Calculated properties

Formula; Symmetry; Theory; Wavelength of the dip in reflectivity [nm]; Reflectance at the local minimum of the reflection spectrum [%]
Nb2NiZn; P4/mmm; DFT-r2SCAN; 540; 51
tetragonal CaNbRh; P4/nmm; r2SCAN+rVV10; 700; 54
hexagonal Sc5Sn3S; P63/mcm; DFT-r2SCAN; 400; 38
tetragonal CaMgIn; I4/mmm; DFT-r2SCAN; 620; 56
Sr2Ga2Sn3; C2/m; DFT-r2SCAN; 580; 57
hexagonal Sc2Mg2InGa; P-6m2; DFT-r2SCAN; 500; 39
monoclinic Sc5Se6; C2/m; DFT-r2SCAN; 640; 8
omega-Fe; P6/mmm; DFT-r2SCAN; 740; 52
hexagonal LaPdSb; P63mc; r2SCAN+rVV10; 490; 38
Sc4CTe2S; P2/m; DFT-r2SCAN; 660; 31
C15 LaOs2; Fd-3m; DFT-r2SCAN; 450; 57
Ba4TiNb3O12; Im-3m; r2SCAN+U; 600; 0.0